Simulation summary

Li₃AsSSe₃ [Cc]
functional: DFT (PBEsol)
density of states within about 0.4 eV of the Fermi level: 0.283 states/eV per atom
energy relative to the Cm order with 50% unlike pairs: 53.12 meV/atom

Ni6Ge2Si [P-62m]
functional: DFT-LDA
density of states within about 0.4 eV of the Fermi level: 0.441 states/eV per atom

W-Au compound WAu₅ [P2/m]
functional: HISS
remark: doubtful: the cells may be in different spin or electronic states, so their differences needn't come from the stated change
density of states within about 0.4 eV of the Fermi level: 0.444 states/eV per atom

W₂PbP (tungsten lead phosphide) [Cmm2]
functional: DFT (PBEsol)
density of states within about 0.4 eV of the Fermi level: 0.587 states/eV per atom
highest zone-centre vibration of the computed cell: 378.1 cm⁻¹